First-principles data

[PBEsol] copper aluminum disulfide (R-3m): conventional cell volume (hexagonal axes) = 218.9 Å³, number of formula units Z = 3, volume per atom = 18.24 Å³
[SevenNet-l3i5 (machine-learned potential)] TiPtSi2 (Pmn21): conventional cell volume = 118.5 Å³, number of formula units Z = 2
[r²SCAN+SOC] Zr2Nb2AlGa (Cmcm): conventional cell volume = 460.0 Å³, number of formula units Z = 4
[SevenNet-l3i5 (machine-learned potential)] Sc3In2N5 (I4/mmm): conventional cell volume (20 atoms) = 242.7 Å³
[PET-MAD-S 1.6 (machine-learned potential)] CuPt-ordered GaAs0.5Sb0.5 (R3m): conventional cell volume (hexagonal axes) = 310.1 Å³, number of atoms in the cell = 12, volume per atom = 25.84 Å³
[r²SCAN+SOC] Rb2KTlCl4 (P2/m): conventional cell volume = 272.9 Å³, number of atoms in the cell = 8
[r²SCANh] zinc tin antimonide (I-42d): conventional cell volume (16 atoms) = 501.3 Å³, volume per atom = 31.33 Å³
[PET-OMat-S (machine-learned potential)] MoPt12 (Im-3): conventional cell volume (Z = 2) = 419.0 Å³